Formula & Symmetry & Case & Theory & Remark & Result \\
\hline
tetragonal HfMnRh$_{2}$ & P4/mmm, #123 & - & DFT (r2SCAN) & - & sizes of spin moments (with spin-orbit coupling, Mn) 4.14 μB; sizes of spin moments (with spin-orbit coupling, Rh) 0.42 μB \\
Ti2VSe4 & C2/m & - & DFT (r2SCAN) & - & elastic constant (C11) 123 GPa; elastic constant (C12) 36.6 GPa; elastic constant (C13) 34.7 GPa; elastic constant (C22) 129 GPa; elastic constant (C23) 38.2 GPa; elastic constant (C33) 136 GPa \\
trigonal tin sesquiselenide & P-3m1, #164 & - & r²SCAN+rVV10 & - & spin polarisation of the current, negative for the minority spin 0.00 %; root-mean-square Fermi velocity 5.03 10⁵ m/s; lowest plasma frequency of any direction 2.55 eV; resistivity times mean free path 32.0 10⁻¹⁶ Ω m²; resistivity times mean free path, along the best axis 29.6 10⁻¹⁶ Ω m²; resistivity times mean free path, along the worst axis 38.2 10⁻¹⁶ Ω m² \\
tetragonal Ba$_{2}$AtBr$_{3}$ & P-4m2, #115 & - & r²SCAN+rVV10 & - & mean Bader basin volume (Ba) 28.5 Å³; mean Bader basin volume (At) 52.6 Å³; mean Bader basin volume (Br) 41.5 Å³ \\
monoclinic Ga$_{6}$As$_{3}$P$_{2}$Sb & Cm, #8 & ε_[001] = +3%, uniaxial & r²SCAN+D3(BJ) & - & median energy of the optical transitions 3.368 eV \\
monoclinic K$_{3}$Mg$_{2}$PaS$_{6}$ & C2/m, #12 & - & r²SCAN shifted to the HSE06 gap & - & onset of direct absorption at 1 per μm 3.68 eV; calculated onset above band gap 0.26 eV; onset of direct absorption at 10 per μm 3.86 eV; direct absorption at 589 nm 0.00 per μm; efficiency of an ideal solar cell 0.5 μm thick by direct absorption 0.7 % \\
rhombohedral Ba$_{6}$SrZr(BO$_{3}$)$_{6}$ & R-3, #148 & La on the Ba site & r²SCAN with HSE06 band edges & - & unpaired electrons (charge +1) 0.00; unpaired electrons (charge 0) 1; unpaired electrons (charge -1) 0.00; unpaired electrons (charge -2) 1 \\
monoclinic barium metaantimonate & C2/m, #12 & - & DFT (PBEsol) & - & bulk modulus 81 GPa \\
monoclinic Ag$_{2}$HgSiSe$_{4}$ & Pc, #7 & - & r²SCAN+rVV10 & - & net moment 0.00 μB/atom \\
trigonal TaMoInC & P-3m1, #164 & - & PBEsol+DMFT & - & calculated band gap 0.00 eV \\
monoclinic Ga$_{5}$NPAs$_{3}$ & Cm, #8 & under 8 GPa pressure & hybrid DFT (HSE06) & - & volume 18.1 Å³/atom \\
MnP-type vanadium(II) sulfide & - & (001) biaxial strain, ε$_{∥}$ = +1%, ε$_{⊥}$ = 0 & CHGNet 0.3.0 (machine-learned potential) & without LO-TO splitting & top optical phonon 355 cm-1 \\
LiF(100)/BaSiO$_{3}$(001) & - & - & r²SCAN+rVV10 & - & work of separation 0.544 J/m²; shortest distance across 1.90 Å; interface dipole 0.518 eV \\
orthorhombic Ta$_{2}$Pd$_{3}$Se$_{8}$ & Pbam, #55 & N on the Se site, Wyckoff position 4g (0.03, 0.84, 0), chemical potential limit giving the lowest defect formation energy & r²SCAN with HSE06 band edges & - & formation energy with Fermi level at valence band top (charge +1) 2.15 eV; formation energy with Fermi level at valence band top (charge -1) 2.97 eV \\
rhombohedral CoPdNi$_{2}$ & R3m, #160 & +1.2% (0001) biaxial strain & hybrid DFT (HSE06) & - & net moment 1.01 μB/atom \\
three-layer Aurivillius La$_{2}$Bi$_{2}$Ti$_{3}$O$_{12}$ & - & n-type carriers & r²SCAN with spin–orbit coupling & - & highest power factor over relaxation time (with a coefficient of at least 100 microvolt per K, 300 K) 3.9 ×10¹⁰ W/(m K² s); highest power factor over relaxation time (with a coefficient of at least 100 microvolt per K, 600 K) 18 ×10¹⁰ W/(m K² s) \\